Calculated properties

rev-vdW-DF2 gives tetragonal NiO (I4/mmm) (all spins aligned parallel) a magnetic moment per atom of 0.64 μB/atom. DFT (r2SCAN) gives tetragonal Ga2ZrSi (I4/mmm) a magnetic moment per atom of 0.00 μB/atom. rev-vdW-DF2 gives C15 Laves phase Ir2Ce a magnetic moment per atom of 0.00 μB/atom. DFT (r2SCAN) gives tetragonal PtPd6Mg (P4/mmm) a magnetic moment per atom of 0.15 μB/atom. HSE06+D3 gives Zr5Ge3 (P63/mcm) a magnetic moment per atom of 0.00 μB/atom. DFT (r2SCAN) predicts that monoclinic MoYN2 (C2/m) has a magnetic moment per atom of 0.00 μB/atom. r2SCAN+rVV10 gives monoclinic PuFr2Se3 (C2/m) a magnetic moment per atom of 0.67 μB/atom. DFT (r2SCAN) gives BaMg2In2N4 (P-3m1) a magnetic moment per atom of 0.00 μB/atom. r2SCAN+U gives triclinic Mo9Al10FeO30 (P1) (remark: the magnetic order is undecided) a magnetic moment per atom of 0.16 μB/atom. r2SCAN+rVV10 predicts that monoclinic BaTeO6S (P2_1) has a magnetic moment per atom of 0.00 μB/atom. DFT (r2SCAN) predicts that ScAlSiO5 (Pnma) has a magnetic moment per atom of 0.00 μB/atom. DFT (r2SCAN) predicts that orthorhombic Mn6NbZr5 (Immm) has a magnetic moment per atom of 1.29 μB/atom. DFT (r2SCAN) gives monoclinic PdNi3Si4 (P2_1/m) a magnetic moment per atom of 0.00 μB/atom. DFT (r2SCAN) gives Al3O4 (P1) a magnetic moment per atom of 0.00 μB/atom. r2SCAN+U predicts that monoclinic Cr2Eu2O7 (C2/m) has a magnetic moment per atom of 1.45 μB/atom. r2SCAN+rVV10 gives monoclinic ordered Mg0.75Zn0.25Sb (P2_1) a magnetic moment per atom of 0.00 μB/atom.